DFT results

Crystal & Space group & Theory & Remark & Magnetic moment [μB per formula unit] \\
\hline
IRb & P6₃/mmc, hexagonal & rev-vdW-DF2 & - & 0.00 \\
O₃ScZr₂ & P-62m, hexagonal & DFT-r2SCAN & - & 0.00 \\
Se₄VZn₂ & I-4, tetragonal & SCAN & another spin order may be lower & 1.00 \\
F₃₆Mo₃O₄Sb₄W & P1, triclinic & r²SCAN+rVV10 & - & 0.00 \\
InSe₄Zr₂ & P2/m, monoclinic & r²SCAN+rVV10 & - & 0.00 \\
CO₆Si₂ & Imma, orthorhombic & DFT-r2SCAN & - & 0.00 \\
AsEuYb & R3m, rhombohedral & DFT-r2SCAN & - & 7.9 \\
InNiS₂ & Cc, monoclinic & DFT-r2SCAN & - & 1.0 \\
AlInN₄Sn₃ & P1, triclinic & DFT-r2SCAN & - & 0.00 \\
quaternary Heusler CoCrFeGe & - & SCAN+rVV10 & doubtful: the cells may be in different spin or electronic states, so their differences needn't come from the stated change; another spin order may be lower & 3.0 \\
NaLiNdCuOSeS & Pmmn & r²SCAN+rVV10 & 4f moments left out & 0.00 \\
CLa₃Sb & Cmcm, orthorhombic & r²SCAN+rVV10 & - & 0.00 \\
GeAs2Te4 & R3m & vdW-DF3-opt2 & - & 0.00 \\
SbSeS & R3m & DFT-PBEsol & - & 0.00 \\
CuHgSe₂ & I-42d, tetragonal & HSE06+D3 & - & 0.00 \\
Na₂NiO₄Ti & P2/c, monoclinic & DFT-r2SCAN & - & 0.00 \\